Computed values

crystal & symmetry & case & method & theoretical band gap [eV] \\
\hline
CuS (copper(II) sulfide) & P6$_3$mc & +2.4% biaxial strain in the (0001) plane, other dimensions held & hybrid DFT (HSE06) & 0.00 \\
RbNaIn2Br8 & I-4m2 & - & hybrid DFT (HSE06) & 4.07 \\